Simulation summary

magnesium selenide (MgSe) in No. 225
functional: r²SCAN
cell volume V (64 atoms): 1811 Å³

AsNa₂PZn₂ in No. 187
functional: vdW-DF3-opt1
cell volume V: 122.5 Å³
number of formula units Z: 1
volume per atom: 20.42 Å³